WC gives SnGe2Si5 in Amm2 a calculated gap between filled and empty levels of 0.000 eV.

GAM predicts that In₄NP₃ in Amm2 has a calculated gap between filled and empty levels of 0.000 eV.

LDA predicts that the point defect Zn_In in InAlB₂P₄ in Pmm2 (1 in 4) has a calculated gap between filled and empty levels of 0.000 eV.

HSE12s predicts that As substituting for P in ThRu4P12 in Im-3 (1 in 24) has a calculated gap between filled and empty levels of 0.149 eV.